With r2SCAN+rVV10, we obtain for TiWMoCo [Imm2] a V/N of 14.6 A^3/atom.
Calculations on Sr₂CaAu₄Al₃ [P4̄m2] with DFT (r2SCAN) yield a DOS(E_F) of 0.51 per eV per atom.
Calculations on GaAlP₂ [R3m] with DFT (r2SCAN) yield a frequency of the strongest IR mode of 442 cm^-1, an intensity of the strongest infrared line of 709 km/mol, a sum of IR intensities of 1659 km/mol and a highest polar longitudinal optical phonon frequency of 475 cm^-1.
Calculations on Zn2CdSe3 [Cmc21] with GW (G0W0 from r2SCAN) yield a theoretical band gap E_g of 2.16 eV.
Calculations on C13H15AlN2 [P-1] with r2SCAN+rVV10 yield a bulk modulus divided by modulus of rigidity of 2.04, a longitudinal sound velocity of 3.70 km/s, a S-wave velocity V_S of 2.02 km/s, a mean sound speed of 2.25 km/s, a Debye temp. of 321 K and a theoretical minimum κ_L of 0.99 W/(m·K).
Calculations on Ti2CuSb3 [P-4m2] with DFT (r2SCAN) yield a λ at the reflectance dip of 620 nm and a dip reflectance of 46 %.
With DFT (r2SCAN), we obtain for WNi₆Sb [Pmm2] a modulus of rigidity of 80.3 GPa, a Young's modulus of 215 GPa, a Poisson's coefficient ν of 0.34, a calculated density of 11.4 g cm⁻³, a bulk modulus under hydrostatic loading of 226 GPa and a Ranganathan–Ostoja-Starzewski anisotropy index of 0.34.
Calculations on MoMnRhGe [F4̄3m] with DFT (r2SCAN) yield a saturation magnetisation μ_0M_s of 0.44 T and a spin polarisation at the Fermi level of 82 %.
Calculations on ordered W₀.₅Mo₀.₅Te₂ [P6̄m2] with HSE06+D3 yield a ΔH_f of -0.21 eV per atom.
With DFT (r2SCAN), we obtain for Ti₆In₂N [I4/mmm] a logarithmic volume derivative of the magnetic moment of 0.91 and a bulk modulus under hydrostatic loading of 134 GPa.
With r2SCAN+SOC, we obtain for C₂HK₅N₄ [P4/ncc] a spin splitting of the valence band of 0.00 meV, a valence-band spin-splitting constant of 0.00 eV Å, a conduction-band spin splitting of 0.00 meV and a k-linear conduction-band spin-splitting coefficient of 0.00 eV Å.
Calculations on Zr₄NiPt [I422] with DFT (r2SCAN) yield a V/N of 19.4 A^3/atom.
Calculations on Hf6W3Pd2Au [Cmmm] with DFT (r2SCAN) yield a density of states N(E) averaged over approximately E_F ± 0.4 eV of 0.692 states/eV per atom, a highest zone-center phonon frequency of the computed cell of 170.4 cm^-1 and an E_mix (ref. Hf₂WPd and Hf₂WAu, both P4/mmm) of 4.155 meV/atom.
Calculations on TiTaMo [C2/m] with DFT (r2SCAN) yield a density of states at the Fermi level with spin-orbit coupling of 0.91 per eV per atom.
Calculations on CuScGeTe₃ [Cmcm] with r2SCAN+rVV10 yield a Cu 3d projected DOS at the Fermi level (states/eV per Cu atom) of 0.078, a Sc 3d projected DOS at the Fermi level (states/eV per Sc atom) of 0.062, a Ge 4s projected DOS at the Fermi level (states/eV per Ge atom) of 0.010, a Ge 4p projected DOS at the Fermi level (states/eV per Ge atom) of 0.15, a Te 5s projected DOS at the Fermi level (states/eV per Te atom) of 0.001 and a Te 5p projected DOS at the Fermi level (states/eV per Te atom) of 0.13.
Calculations on CuAg8 [C2/m] with DFT (r2SCAN) yield an average QTAIM charge of Cu of 0.11 e and an average QTAIM charge of Ag of -0.01 e.
Calculations on N on O's site in YScO3 [Pnma] (site 8d at 0.19 0.57 0.69) with r2SCAN with HSE06 band edges (remark: further charges may be stable) yield a (1-/0) thermodynamic transition level above the valence band edge of 2.09 eV and a (1-/0) thermodynamic transition level below the conduction band edge of 4.24 eV.
Calculations on the (021) surface of ZrGeSi [Cmcm] with DFT (r2SCAN) yield a work function φ of 4.76 eV.
Calculations on Na₃CmCl₆ [R3] with hybrid DFT (HSE06) yield a theoretical direct gap E_g^dir of 6.47 eV and a theoretical SOC-corrected band gap of 5.75 eV.
Calculations on a neutral Pd vacancy in SrMg4Pd2 [P42/mnm] (28-atom cell) with hybrid DFT (HSE06) yield a density of states N(E) averaged over approximately E_F ± 0.4 eV of 0.383 states/eV per atom.
Calculations on TlAg2(CO3)2 [P-1] with DFT (r2SCAN) yield a theoretical direct gap E_g^dir of 0.37 eV and a theoretical SOC-corrected band gap of 0.33 eV.
Calculations on negative charge carriers (e⁻) in CaAu₂SnSe₄ [I222] with r2SCAN+SOC yield a maximum PF/τ at 300 K with a Seebeck coefficient of at least 100 μV/K in magnitude of 4.1 ×10¹⁰ W/(m K² s).
Calculations on Sc3SbP [Pmmn] with DFT (r2SCAN) yield a ρλ product along the least favorable axis of 60.3 ×10⁻¹⁶ Ω m².
Calculations on V₆MnFe [P4/mmm] with r2SCAN+SOC yield a magnetic anisotropy constant K of 0.0076 MJ/m³, an E_MCA of 0.0006 meV per magnetic atom and a total spin magnetisation (μ₀M_spin) of 0.25 T.
Calculations on SnIrTe [P2₁/c] with DFT (r2SCAN) yield a calculated density of 10.65 g cm⁻³, an energy above the lowest-energy combination of other phases of 2 meV/atom and an atomization energy per atom of 4.62 eV per atom.
With r2SCAN and r2SCAN+rVV10, we obtain for cubic sodium selenoantimonate [I4̄3m] a highest polar longitudinal optical phonon frequency of 267 cm^-1.
Calculations on Mg₃₀CoNbO₃₂ [P4/mmm] with r2SCAN+U yield an in-plane electron effective mass m*_ab of 26 m_e.
Calculations on Y2Rh3CuSi4 [P-4m2] with DFT (r2SCAN) yield an EFG V_zz (Y) of 4.09 ×10²¹ V/m², a η of the EFG at Y of 0.36, an EFG V_zz (Cu) of 1.86 ×10²¹ V/m², a η of the EFG at Cu of 0.00, a Cu quadrupolar coupling constant C_Q (absolute value) of 9.90 MHz and a highest NQR transition frequency for Cu of 4.95 MHz.
Calculations on LaPd2Si [Cmcm] with DFT (r2SCAN) yield a Pd quadrupolar coupling constant C_Q (absolute value) of 77.4 MHz, a highest NQR transition frequency for Pd of 21.7 MHz, an EFG V_zz (Si) of -0.81 ×10²¹ V/m² and a η of the EFG at Si of 0.69.
Calculations on the 119Sn Mössbauer spectrum of gamma-Cu3Sn [Fm-3m] with DFT (r2SCAN) yield a δ(Sn) relative to CaSnO₃ or SnO₂ of 1.51 mm/s and a nuclear quadrupole splitting of Sn of 0.00 mm/s.
With r2SCAN+rVV10, we obtain for Cs₂PaUS₆ [Fm3̄m] an EFG V_zz (Cs) of 0.00 ×10²¹ V/m², an EFG V_zz (U) of 0.00 ×10²¹ V/m², an EFG V_zz (S) of 0.164 ×10²¹ V/m², a η of the EFG at S of 0.00, a S quadrupolar coupling constant C_Q (absolute value) of 0.276 MHz and a highest NQR transition frequency for S of 0.138 MHz.
Calculations on CaLaAgSe₃ [P2₁/m] with WC (remark: doubtful: it includes the strain energy of another functional's geometry) yield a ΔH_f of -1.49 eV per atom.